Computed values

With r2SCAN, we obtain for Ca5(PO4)3F [P63/m] a rms displacement along one axis at 0 K (Ca) of 0.049 Å, a rms displacement along one axis at 0 K (P) of 0.040 Å, a rms displacement along one axis at 0 K (O) of 0.061 Å and a rms displacement along one axis at 0 K (F) of 0.070 Å.
With r2SCAN, we obtain for AlAgCu [P2_1/m, monoclinic] a permittivity at 633 nm (ε1) of -6.3 and a permittivity at 633 nm (ε2) of 11.
With DD-RSH-CAM, we obtain for a Sb self-interstitial (Sb_i) in Mg4Sb2O9 [P-3c1, trigonal] a transition level above valence band (+5/+3) of 3.27 eV and a transition level below conduction band (+5/+3) of 3.39 eV.
Calculations on WH [P63/mmc] with r2SCAN yield a permittivity at 633 nm (ε1) of 12 and a permittivity at 633 nm (ε2) of 15.
Calculations on PaCo2Ba2O6 [R-3m, rhombohedral] with r2SCAN+U shifted to the HSE06 gap yield a refractive index at long wavelengths of 2.08, an electronic permittivity of 4.31, a refractive index at 589 nm of 2.16, a birefringence at long wavelengths of 0.143, a birefringence at 589 nm of 0.197 and a Abbe number of 15.
With r2SCAN, we obtain for ZnLi2N2H2 [Pbcn, orthorhombic] a mean Bader charge (Li) of 0.87 e, a mean Bader charge (Zn) of 1.00 e, a mean Bader charge (N) of -1.66 e and a mean Bader charge (H) of 0.29 e.
With r2SCAN, we obtain for InRaIO6 [P312, trigonal] an electrons per atom (filled shells, In 5s) of 0.6, a band centre from the valence band top (filled shells, In 5s) of -4.79 eV, an electrons per atom (filled shells, In 5p) of 0.7, a band centre from the valence band top (filled shells, In 5p) of -3.24 eV, an electrons per atom (filled shells, I 5p) of 1.4 and a band centre from the valence band top (filled shells, I 5p) of -5.55 eV.
With r2SCAN+U, we obtain for zircon-type CrErO4 (remark: 4f moments left out) a net moment of 0.2 μB/atom.
Calculations on CuInSiSe4 [I-4] with MACE-MPA-0 (machine-learned potential) yield an elastic constant C44 of 24.69 GPa, a Poisson's ratio (Hill average) of 0.288, a longitudinal speed of sound in a polycrystal of 3.353 km/s, a transverse speed of sound in a polycrystal of 1.831 km/s and an elastic Debye temperature of 205.1 K.
Calculations on Ca3TeO6 [R-3, rhombohedral] with r2SCAN yield an elastic constant (C11) of 193 GPa, an elastic constant (C12) of 70.3 GPa, an elastic constant (C13) of 81.3 GPa, an elastic constant (C33) of 155 GPa, an elastic constant (C44) of 48.4 GPa and an elastic constant (C14) of 0.8 GPa.
Calculations on GaTi4C3 [P6_3/mmc, hexagonal] with r2SCAN yield a field gradient Vzz (Ga) of -15.0 ×10²¹ V/m², a field gradient's asymmetry (Ga) of 0.00, a quadrupole coupling size (Ga) of 62.0 MHz and a highest NQR line (Ga) of 31.0 MHz.
With HSE06, we obtain for the scheelite-type ScLiF4 (101) surface (top layer F, then F, Li and F, from the bulk band edges) a surface ionization energy of 11.0 eV.
With r2SCAN+rVV10, we obtain for HgAg2CaBr6 [R3, rhombohedral] a distance to the next valence band of 0.00 eV.
With r2SCAN, we obtain for Al2ZnCu6 [C2/c, monoclinic] a plasma frequency of 7.33 eV, a rms Fermi velocity of 10.6 ×10⁵ m/s, a resistivity times mean free path of 9.98 ×10⁻¹⁶ Ω m², a lowest plasma frequency of 6.97 eV, a highest plasma frequency of 7.52 eV and a resistivity times mean free path along best axis of 9.36 ×10⁻¹⁶ Ω m².
With Meep, on r2SCAN, we obtain for Mn8H5 [P-4m2, tetragonal] (gap: HSE06, wavelength: 365, period: 100, width: 30, height: 300) a wire-grid extinction ratio at 365 nm of 47.2 dB and a wire-grid transmittance at 365 nm of 48 %.
Calculations on the (10-14) surface of MgCdTe2 [R3m] (ending in half a plane of MgCd over 2 Te, from the bulk band edges) with HSE06 yield a surface electron affinity of 4.1 eV.